Computed values

compound  space group  case  functional  scalar surface stress ½ Tr f (positive if tensile) [N/m]
Zn₂SeS  R3m  (11-20) facet, outermost layer Zn₂SeS, subsurface Zn₂SeS  r2SCAN meta-GGA  0.3
Y₂Ni₂In  P4/mbm  (201) facet, outermost layer Ni, subsurface Y  r2SCAN meta-GGA  1.0